Rb3Pb2MnF9 (space group P-3m1, trigonal) by r2SCAN+U => total magnetic moment per atom 0.33 Bohr magnetons per atom
RbAlF4 (space group P4/mbm, tetragonal) by r2SCAN => total magnetic moment per atom 0.00 Bohr magnetons per atom
Ti2VPd9 (space group P4/mmm) by r2SCAN => total magnetic moment per atom 0.00 Bohr magnetons per atom
AgMnO2 (space group C2/m, monoclinic), (100)-plane biaxial strain: +1% by HISS (remark: not the ground state) => total magnetic moment per atom 1.00 Bohr magnetons per atom
Pr5Bi4Te (space group I4/m, tetragonal) by r2SCAN (remark: 4f moments left out) => total magnetic moment per atom 0.00 Bohr magnetons per atom
Ba3Ti2TaO9 (space group P-3m1) by r2SCAN+U => total magnetic moment per atom 0.07 Bohr magnetons per atom
Ca3RhBi3 (space group P-6m2, hexagonal) by r2SCAN => total magnetic moment per atom 0.00 Bohr magnetons per atom
KHgP3O9 (space group P212121, orthorhombic) by r2SCANh => total magnetic moment per atom 0.00 Bohr magnetons per atom
Th2Ge (space group I4/mcm, tetragonal) by r2SCAN => total magnetic moment per atom 0.00 Bohr magnetons per atom
TaSiN2H (space group P3m1, trigonal) by r2SCAN+rVV10 => total magnetic moment per atom 0.00 Bohr magnetons per atom
Ba2CaCr2F14 (space group P2/c, monoclinic) by r2SCAN+U => total magnetic moment per atom 0.21 Bohr magnetons per atom
CuNiAuO4 (space group Imma) by r2SCAN+U => total magnetic moment per atom 0.28 Bohr magnetons per atom
Cs3Li2NpBr9 (space group P-3m1, trigonal) by r2SCAN+rVV10 => total magnetic moment per atom 0.00 Bohr magnetons per atom
Cu3AlGeS5 (space group P21, monoclinic) by r2SCAN => total magnetic moment per atom 0.00 Bohr magnetons per atom
Na2Li2IrO4 (space group C2/m, monoclinic) by HSE06 => total magnetic moment per atom 0.11 Bohr magnetons per atom
GdCuOSe (space group P4/nmm) by HSEsol => total magnetic moment per atom 1.75 Bohr magnetons per atom